With r2SCAN, we obtain for RhSi64 (P-43m) a total magnetic moment per atom of 0.00 μ_B/atom.